{"compound": "triclinic C₁₂H₁₆Cl₃Cu₃N₄", "space_group": "P1̄, #2", "method": "r²SCAN+rVV10", "mean Bader basin volume V_Bader of N [Å³]": 12.9, "mean Bader basin volume V_Bader of H [Å³]": 6.0, "mean Bader basin volume V_Bader of Cu [Å³]": 13.8, "mean Bader basin volume V_Bader of C [Å³]": 9.3, "mean Bader basin volume V_Bader of Cl [Å³]": 29.4}
{"compound": "tetragonal CaMg₃₀O₃₂Sr", "space_group": "P4/mmm, #123", "method": "r²SCAN", "mean Bader basin volume V_Bader of Sr [Å³]": 13.1, "mean Bader basin volume V_Bader of Ca [Å³]": 9.8, "mean Bader basin volume V_Bader of Mg [Å³]": 4.6, "mean Bader basin volume V_Bader of O [Å³]": 14.5}
{"compound": "1T-CrS₂", "method": "r²SCAN+rVV10", "mean Bader basin volume V_Bader of Cr [Å³]": 9.0, "mean Bader basin volume V_Bader of S [Å³]": 21.3}
{"compound": "monoclinic C₄H₁₂N₁₈O₄Zn", "space_group": "P2₁/c, #14", "method": "r²SCAN+rVV10", "mean Bader basin volume V_Bader of Zn [Å³]": 9.2, "mean Bader basin volume V_Bader of C [Å³]": 4.9, "mean Bader basin volume V_Bader of O [Å³]": 18.4, "mean Bader basin volume V_Bader of N [Å³]": 12.3, "mean Bader basin volume V_Bader of H [Å³]": 1.9}
{"compound": "ε-Al₈Fe₅", "method": "r²SCAN", "mean Bader basin volume V_Bader of Fe [Å³]": 17.8, "mean Bader basin volume V_Bader of Al [Å³]": 10.3}
{"compound": "tetragonal AgAl₂BaSn", "space_group": "I4mm, #107", "method": "r²SCAN", "mean Bader basin volume V_Bader of Ba [Å³]": 27.0, "mean Bader basin volume V_Bader of Ag [Å³]": 29.9, "mean Bader basin volume V_Bader of Al [Å³]": 16.1, "mean Bader basin volume V_Bader of Sn [Å³]": 35.9}
{"compound": "triclinic GdNa₃O₈P₂", "space_group": "P1̄, #2", "method": "r²SCAN", "mean Bader basin volume V_Bader of Na [Å³]": 8.4, "mean Bader basin volume V_Bader of Gd [Å³]": 14.1, "mean Bader basin volume V_Bader of P [Å³]": 2.8, "mean Bader basin volume V_Bader of O [Å³]": 15.5}
{"compound": "monoclinic N₄Na₂UZr", "space_group": "P2/m, #10", "method": "r²SCAN", "mean Bader basin volume V_Bader of Na [Å³]": 8.7, "mean Bader basin volume V_Bader of U [Å³]": 15.3, "mean Bader basin volume V_Bader of Zr [Å³]": 11.4, "mean Bader basin volume V_Bader of N [Å³]": 16.8}
{"compound": "orthorhombic CaFeO₃", "method": "r²SCAN+U", "mean Bader basin volume V_Bader of Ca [Å³]": 11.1, "mean Bader basin volume V_Bader of Fe [Å³]": 6.7, "mean Bader basin volume V_Bader of O [Å³]": 11.9}
{"compound": "YCuGa2Al", "space_group": "I-4m2", "method": "r²SCAN", "mean Bader basin volume V_Bader of Y [Å³]": 16.2, "mean Bader basin volume V_Bader of Cu [Å³]": 16.6, "mean Bader basin volume V_Bader of Ga [Å³]": 22.7, "mean Bader basin volume V_Bader of Al [Å³]": 9.6}
{"compound": "tetragonal Ag₂EuInS₄", "space_group": "I4̄2m, #121", "method": "r²SCAN", "mean Bader basin volume V_Bader of Ag [Å³]": 20.7, "mean Bader basin volume V_Bader of Eu [Å³]": 20.0, "mean Bader basin volume V_Bader of In [Å³]": 16.9, "mean Bader basin volume V_Bader of S [Å³]": 25.5}
{"compound": "orthorhombic O₇SrV₃", "space_group": "Pnma, #62", "method": "r²SCAN+U", "mean Bader basin volume V_Bader of Sr [Å³]": 17.1, "mean Bader basin volume V_Bader of V [Å³]": 8.1, "mean Bader basin volume V_Bader of O [Å³]": 15.7}
{"compound": "KNaCl2", "space_group": "R-3m", "method": "r²SCAN+rVV10", "mean Bader basin volume V_Bader of K [Å³]": 20.4, "mean Bader basin volume V_Bader of Na [Å³]": 9.5, "mean Bader basin volume V_Bader of Cl [Å³]": 36.4}
{"compound": "Li3Pu3TaS8", "space_group": "R-3m", "method": "r²SCAN", "mean Bader basin volume V_Bader of Li [Å³]": 3.9, "mean Bader basin volume V_Bader of Pu [Å³]": 20.5, "mean Bader basin volume V_Bader of Ta [Å³]": 12.7, "mean Bader basin volume V_Bader of S [Å³]": 30.0}
{"compound": "triclinic C₁₄H₁₄N₂O₄Zn", "space_group": "P1̄, #2", "method": "r²SCAN+rVV10", "mean Bader basin volume V_Bader of N [Å³]": 13.0, "mean Bader basin volume V_Bader of H [Å³]": 6.3, "mean Bader basin volume V_Bader of Zn [Å³]": 9.5, "mean Bader basin volume V_Bader of C [Å³]": 9.6, "mean Bader basin volume V_Bader of O [Å³]": 16.0}
{"compound": "La6NiSb2", "space_group": "P-62m", "method": "r²SCAN+rVV10", "mean Bader basin volume V_Bader of La [Å³]": 28.4, "mean Bader basin volume V_Bader of Ni [Å³]": 26.8, "mean Bader basin volume V_Bader of Sb [Å³]": 39.5}